Computed values

DFT-r2SCAN gives Mg3IrGa3 [C2/m] a formation energy relative to the convex hull of 66 meV per atom, an E_coh of 3.28 eV per atom, a DOS(EF) of 0.34 per eV per atom, a Sommerfeld constant without mass enhancement of 5.60 mJ/(mol K²), a ρ of 6.07 g/cm3 and a SOC-corrected formation energy of -0.305 eV per atom. r2SCAN+rVV10 gives amorphous 57.8ZnO·15.6Ga2O3·19.7SiO2·6.9GeO2 (remark: a learned potential made the glass) a S_vib at T = 300 K of 2.43 k_B per atom and a vibrational zero-point energy of 72.9 meV per atom. DFT-r2SCAN predicts that Mg3Ga5 [Cmcm, orthorhombic] has a formation energy relative to the convex hull of 21 meV per atom, an E_coh of 2.55 eV per atom, a DOS(EF) of 0.22 per eV per atom, a Sommerfeld constant without mass enhancement of 4.08 mJ/(mol K²) and a ρ of 4.60 g/cm3. DFT-r2SCAN gives CeNi4B [P6/mmm] a formation energy relative to the convex hull of 8 meV per atom, an E_coh of 5.22 eV per atom, a DOS(EF) of 0.78 per eV per atom, a Sommerfeld constant without mass enhancement of 11.04 mJ/(mol K²) and a ρ of 8.64 g/cm3. PBEsol+DMFT predicts that Ru [Cmcm, orthorhombic] has a Sommerfeld parameter γ of 2.173 mJ/(mol K²). In experiments on Ru (P63/mmc), the Sommerfeld coefficient is 3.1 mJ/(mol K²). r2SCAN+rVV10 gives RbEuZnS3 [Cmcm, orthorhombic] a formation energy relative to the convex hull of 38 meV per atom, an E_coh of 3.91 eV per atom, a DOS(EF) of 0.41 per eV per atom, a Sommerfeld constant without mass enhancement of 5.76 mJ/(mol K²) and a ρ of 4.22 g/cm3. r2SCAN, harmonic, at constant volume gives Sc2Pd4SnGe [P4/mmm] a CV(298 K) from r2SCAN harmonic phonons of 192.0 J/(mol K). DFT-PBEsol predicts that rock-salt HfC [Fm-3m] has a directionally averaged linear coefficient of thermal expansion (CTE) at 300 K of 5.267 10⁻⁶/K, a Grüneisen γ(300 K) of 1.577, a Cp(300 K) of 37.92 J/(mol K) and a standard entropy at 298.15 K of 39.14 J/(mol K). When HfC (Fm-3m) is measured, the linear thermal expansion coefficient is 6.59 10⁻⁶/K (298 to 885 K), the heat capacity is 34.43 J/(mol K) (298 K) and the standard entropy is 9.85 cal/(mol K) (298 K). PBEsol+DMFT gives NbCo4Pt [F-43m, cubic] a Sommerfeld parameter γ of 68.16 mJ/(mol K²). DFT-r2SCAN predicts that Y4IrSe2S [Imma] has a formation energy relative to the convex hull of 26 meV per atom, an E_coh of 5.76 eV per atom, a DOS(EF) of 0.62 per eV per atom, a Sommerfeld constant without mass enhancement of 11.60 mJ/(mol K²), a ρ of 6.44 g/cm3 and a SOC-corrected formation energy of -1.810 eV per atom. PBEsol+DMFT predicts that Co2Pt [Cmcm, orthorhombic] (under uniaxial strain of -3.6% in the [100] direction) has a Sommerfeld parameter γ of 50.37 mJ/(mol K²). DFT-r2SCAN predicts that Ti4C2SbSe [P-6m2, hexagonal] has a formation energy relative to the convex hull of 7 meV per atom, an E_coh of 5.87 eV per atom, a DOS(EF) of 0.45 per eV per atom, a Sommerfeld constant without mass enhancement of 8.48 mJ/(mol K²), a ρ of 6.09 g/cm3 and a SOC-corrected formation energy of -0.993 eV per atom. PBEsol+DMFT predicts that Nb3In [Pm-3n] has a Sommerfeld parameter γ of 21.316 mJ/(mol K²). PBEsol+DMFT gives RuIrNi4Al2C [P4/mmm, tetragonal] a Sommerfeld parameter γ of 17.721 mJ/(mol K²). DFT-r2SCAN gives Na2Pd3Sn2 [R-3m, rhombohedral] a formation energy relative to the convex hull of 2 meV per atom, an E_coh of 3.44 eV per atom, a DOS(EF) of 0.33 per eV per atom, a Sommerfeld constant without mass enhancement of 5.39 mJ/(mol K²), a ρ of 7.18 g/cm3 and a SOC-corrected formation energy of -0.442 eV per atom. DFT-r2SCAN gives Y2As4O9 [P-1] a molar heat capacity at constant volume at 50 K of 58 J/(mol K), a molar heat capacity at constant volume at 100 K of 138 J/(mol K), a molar heat capacity at constant volume at 200 K of 237 J/(mol K), a molar heat capacity at constant volume at 298 K of 290 J/(mol K), a molar heat capacity at constant volume at 600 K of 346 J/(mol K) and a molar heat capacity at constant volume at 1000 K of 363 J/(mol K).